DFT results

Within r2SCAN, Li2PaTiS4 (#10) is found to have a nearest neighbours (Li–S) of 2.59 Å, a nearest neighbours (Ti–S) of 2.59 Å and a nearest neighbours (Pa–S) of 2.69 Å.
SrBiFeTiO6 (#146) was studied in r²SCAN+U, where its shear modulus equals 65.6 GPa, its Young's modulus equals 167 GPa, its Poisson ratio equals 0.27, its density equals 6.65 g/cm³, its hydrostatic bulk modulus equals 118 GPa and its universal anisotropy index equals 0.71.
Within HSE06, a silver-site vacancy in AgScP2Se6 (#163) (remark: From another starting structure this defect rearranged the whole cell, so a lower form exists, its energies are upper limits, and its levels may be wrong) is found to have a transition level above valence band (0/-1) of 0.13 eV and a transition level below conduction band (0/-1) of 2.26 eV.
TiSeO3F2 (P21/c) was studied in r²SCAN+rVV10 shifted to the HSE06 gap, where its refractive index at long wavelengths equals 1.92, its electronic permittivity equals 3.70, its refractive index at 589 nm equals 1.98, its birefringence at long wavelengths equals 0.142, its birefringence at 589 nm equals 0.157 and its Abbe number equals 23.